Computed values

With r2SCAN+rVV10, we obtain for Fm-3m MgO(100) on Im-3m Nb(100) (remark: this method missed its lab check) a static dielectric constant ε⊥ of the film perpendicular to its plane of 9.80.
With r2SCAN+rVV10, we obtain for VN(100) with a monoclinic Al₂O₃(100) overlayer (remark: this method missed its lab check) a static dielectric constant ε⊥ of the film perpendicular to its plane of 8.10.